Simulation summary

Crystal & Space group & Method & Remark & Result \\
\hline
SrCuBi & Cmcm & PET-OMat-S (machine-learned potential) & - & cell volume 339.0 Å³; number of formula units Z 4; volume per atom 28.25 Å³ \\
CsKAgAuCl6 & F-43m & PET-OMAD-S (machine-learned potential) & - & cell volume (40 atoms) 1030 Å³ \\
Si5Ge6C & P3m1 & MS-PBEl & - & cell volume (12 atoms) 240.2 Å³ \\
MgBeZn2S4 & R3m & DFT-PBEsol & - & cell volume (hexagonal axes) 449.2 Å³; number of atoms in the cell 24 \\
WTiSiC3 & P3m1 & DFT-PBEsol & - & cell volume (Z = 1) 71.68 Å³ \\
Hf2Co6B & Fm-3m & DFT-PBEsol & - & cell volume 411.7 Å³; number of formula units Z 4; volume per atom 11.44 Å³ \\
HfTa2N & Cmc2_1 & MACE-MPA-0 (machine-learned potential) & doubtful: it relaxed to a cell whose proportions differ from the given one's by over 8% & cell volume 250.4 Å³; number of atoms in the cell 16 \\
NaAlO2 & Pna21 & DFT-r2SCAN & - & cell volume 196.3 Å³; number of atoms in the cell 16 \\